Computed values

- Ba3AlS4I in Ima2: r2SCAN+rVV10 magnetic moment per formula unit 0.00 μB
- CaPd3As2 in P6/mmm: r2SCAN+rVV10 magnetic moment 0.00 μB/formula unit
- Fe3Ru4Si in I4/mmm: HISS total spin moment 0.00 μB/formula unit
- Ca2ScMnO5 in Ima2: PBE+U (remark: another spin order may be lower) magnetic moment per formula unit 4.00 μB
- YPdF6 in P-1: DFT-r2SCAN net magnetic moment per formula unit 0.00 μB
- CdIBr in P63mc: r2SCAN+rVV10 net magnetic moment 0.00 μB/formula unit
- InGaSe3 in Cm: r2SCAN+rVV10 total magnetic moment per formula unit 0.00 μB
- La18Ni12O41 in Cm: r2SCAN+U total spin moment 0.00 μB/formula unit
- Ca3Fe2Si4O14 in C2/c: r2SCAN+U net magnetic moment 0.00 μB/formula unit
- Rb2KWF6 in Fm-3m: r2SCAN+U net moment 3.0 μB/formula unit
- Cs3Cd2NbS6 in C2/c: r2SCAN+rVV10 total magnetic moment 0.00 μB/formula unit
- Pa2Ru3Os3B4 in P6/mmm: DFT-r2SCAN (remark: the magnetic order is undecided) magnetic moment 1.03 μB per formula unit
- Li2B2Se5 in Cmme: DFT-r2SCAN total spin moment 0.00 μB/formula unit
- BiCd2FeO6 in P21/c: r2SCAN+U total magnetic moment per formula unit 0.00 μB
- Nb3FeRh2 in P4/mmm: optB88-vdW (remark: another spin order may be lower) net moment 0.56 μB/formula unit
- Si5N2Te2Cl10 in P1: PBE+D3 total spin moment per formula unit 0.00 μB
- BaPd4As4 in I422: DFT-r2SCAN total magnetic moment per formula unit 0.00 μB
- Nb3Mn3Ge2Sb in P-62m: DFT-PBE magnetic moment 1.95 μB/formula unit
- BaMn2O(PO4)2 in C2: r2SCAN+U total spin moment per formula unit 8.00 μB
- Li2Mn2(SO4)3 in C2/c: r2SCAN+U magnetic moment 0.00 μB/formula unit
- Rb4CuSi2O7 in P-1: r2SCAN+U magnetic moment per formula unit 0.00 μB
- MgCr2ZrTe5 in Cm: r2SCAN+rVV10 (remark: the magnetic order is undecided) net moment per formula unit 7.54 μB
- Fe6MnCo2 in R-3: DFT-PBEsol (remark: another spin order may be lower) net moment 19.08 μB/formula unit
- La2Zn3Sn in Fmmm: DFT-r2SCAN total magnetic moment 0.81 μB/formula unit